DFT results

1. double perovskite LiBa2ReO6 (Fm-3m): r²SCAN+rVV10 unit cell volume (40 atoms) 527.6 Å³
2. Cu<sub>3</sub>AuPd<sub>2</sub> (P4/mmm): r²SCAN+rVV10 unit-cell volume (6 atoms) 80.51 Å³, volume per atom 13.42 Å³
3. Fe<sub>2</sub>Mn<sub>2</sub>Se<sub>5</sub> (P-4): DFT-r2SCAN unit cell volume (Z = 2) 464.9 Å³
4. Ba2CdTeO6 (Fm-3m): MACE-MPA-0 (machine-learned potential) volume of the unit cell 619.4 Å³, number of atoms in the cell 40, volume per atom 15.48 Å³
5. M'-type TaYO<sub>4</sub>: DFT-r2SCAN volume of the unit cell (Z = 2) 147.5 Å³, volume per atom 12.29 Å³
6. Au<sub>2</sub>ClBr (Amm2): DFT-PBEsol unit cell volume 166.5 Å³, number of formula units Z 2
7. Sn<sub>2</sub>CuCoAgNi<sub>3</sub> (Pm): DFT-r2SCAN (remark: doubtful) unit cell volume (Z = 1) 111.3 Å³
8. GaCd<sub>2</sub>NaSe<sub>2</sub>S<sub>2</sub> (Fmm2): DFT-r2SCAN unit cell volume 828.5 Å³, number of atoms in the cell 32